With r2SCAN+rVV10 with HSE06 band edges, we obtain for Zr on Tm's site in Na3Tm2InSe6 in C2/m (remark: further charges may be stable) a non-4f unpaired-electron count for net charge +1 of 0.00 and a non-4f unpaired-electron count for net charge 0 of 1.

With r2SCAN with HSE06 band edges, we obtain for Tb replacing Li in Li₂MgSi (lithium magnesium silicide) in P4̄3m (site multiplicity 4, Wyckoff letter e, coordinates 0.23 0.23 0.23) (remark: further charges may be stable) a non-4f unpaired-electron count for net charge +2 of 0.00 and a non-4f unpaired-electron count for net charge +1 of 1.

With r2SCAN with HSE06 band edges, we obtain for Dy on Ag's site in Ag2GaAlO4 in P-3m1 (remark: further charges may be stable) a non-4f unpaired-electron count for net charge +2 of 0.00, a non-4f unpaired-electron count for net charge +1 of 1 and a non-4f unpaired-electron count for net charge 0 of 0.00.

With r2SCAN+rVV10 with HSE06 band edges, we obtain for Tb replacing Mg in ordered MgTe₀.₂₅Se₀.₇₅ in R3m (Wyckoff site 3a, x = 0, y = 0, z = 0.49) (remark: further charges may be stable) a non-4f unpaired-electron count for net charge +1 of 0.00 and a non-4f unpaired-electron count for net charge 0 of 1.